Calculated properties

- In(SO4)(OH) (space group C2/c): r²SCAN E(VB) − E(VB−1) 0.09 eV
- Sb1 Se6 Tl3 Y2 (space group C2/m): r²SCAN+rVV10 E(VB) − E(VB−1) 0.84 eV